- Tl2Ni3S4 (Fmmm): r²SCAN Bader partial charge averaged over Tl sites 0.61 e, Bader partial charge averaged over Ni sites 0.50 e, Bader partial charge averaged over S sites -0.68 e
- F₄SbTl (C2, no. 5), (001)-plane biaxial strain: +2%, cell clamped out of plane: r²SCAN lowest Γ-point phonon frequency excluding acoustic modes (imaginary reported as negative) 39.07 1/cm